Simulation summary

Crystal & Space group & System & Functional & Magnetic moment [μ_B/atom] \\
\hline
Co3Cu3Bi2 & Amm2 & on the lattice of Co3Cu3Sn2 & vdW-DF2 & 0.31 \\